DFT results

iodargyrite (silver(I) iodide)
functional: r²SCAN+rVV10 shifted to the HSE06 gap
calculated energy difference ΔE (absorption onset minus band gap): 0.04 eV
threshold energy for direct absorption of 10 per micrometer: 4.07 eV
α_dir(589 nm): 0.00 per μm
maximum theoretical PV efficiency for a 0.5-micrometer-thick absorber (direct absorption only): 11.0 %

bismuth(III) telluride [R3m]
functional: r²SCAN+rVV10 shifted to the HSE06 gap
calculated energy difference ΔE (absorption onset minus band gap): 0.49 eV
threshold energy for direct absorption of 10 per micrometer: 1.64 eV
α_dir(589 nm): 60 per μm
maximum theoretical PV efficiency for a 0.5-micrometer-thick absorber (direct absorption only): 17.6 %

Ba2PAt [R-3m]
functional: r²SCAN+rVV10 shifted to the HSE06 gap
calculated energy difference ΔE (absorption onset minus band gap): 0.02 eV
threshold energy for direct absorption of 10 per micrometer: 2.59 eV
α_dir(589 nm): 3.9 per μm
maximum theoretical PV efficiency for a 0.5-micrometer-thick absorber (direct absorption only): 22.7 %

C28H30O2S2 [P-1]
functional: r²SCAN+rVV10 shifted to the HSE06 gap
calculated energy difference ΔE (absorption onset minus band gap): 0.14 eV
threshold energy for direct absorption of 10 per micrometer: 3.30 eV
α_dir(589 nm): 2.4 per μm
maximum theoretical PV efficiency for a 0.5-micrometer-thick absorber (direct absorption only): 18.2 %